Calculated properties

Crystal, Symmetry, Method, Result
Li2HgS2, C2/m, r2SCAN+rVV10, volume of the unit cell (Z = 2) 195.7 Å³; volume per atom 19.57 Å³
Ca6Ta7N14, P6_3/m, r²SCAN, volume of the unit cell (54 atoms) 664.7 Å³
NaKInGaF6, F-43m, MS1, volume of the unit cell 589.4 Å³; number of formula units Z 4; volume per atom 14.74 Å³
β-CuSCN, P6_3mc, r2SCAN+D4, volume of the unit cell (Z = 2) 133.4 Å³; volume per atom 16.68 Å³
ThSe2S, Pm, r2SCAN+D3(BJ), volume of the unit cell 224.6 Å³; number of atoms in the cell 8
ordered In0.5Al0.5Sb, P-4m2, GGA-PBEsol, volume of the unit cell (4 atoms) 127.3 Å³; volume per atom 31.83 Å³
PbHfS3, Pnma, GGA-PBE, volume of the unit cell (20 atoms) 499.2 Å³; volume per atom 24.96 Å³
Rh2O3(II)-type Ga2O3, -, GGA-PBE, volume of the unit cell 196.8 Å³; number of atoms in the cell 20
Ca2MnN3, P-1, PET-OMat-S (machine-learned potential), volume of the unit cell 162.4 Å³; number of atoms in the cell 12
Cu3MoSe4, P-43m, r²SCAN, volume of the unit cell (8 atoms) 179.2 Å³
GeTeO4, Cmmm, GGA-PBEsol, volume of the unit cell (Z = 2) 143.0 Å³
ZnLaSn, I4/mmm, r²SCAN, volume of the unit cell 317.6 Å³; number of formula units Z 4; volume per atom 26.47 Å³